compound; case; experiment; method; theoretical minimum direct energy gap [eV]
corundum-type In₂O₃; under +2.25% shear between [0001] and [11̄00]; unstrained In2O3 (Ia-3): optical gap = 3.7 eV; r2SCAN0; 3.872